Simulation summary

crystal; space group; functional; remark; transverse acoustic velocity [km/s]; mean acoustic wave velocity [km/s]; Debye temperature θD [K]; κL,min [W/m-K]
rhombohedral Sc₃ZnN; No. 167; DFT (r2SCAN); metallic, and in good metals electrons carry most of the heat; 4.25; 4.70; 547; 1.3